Calculated properties

[PBEsol] HfZrAl3 (C2): unit cell volume (40 atoms) = 721.2 Å³, volume per atom = 18.03 Å³
[r2SCAN] B4AsP3 (Pmn21): unit cell volume (16 atoms) = 194.2 Å³, volume per atom = 12.14 Å³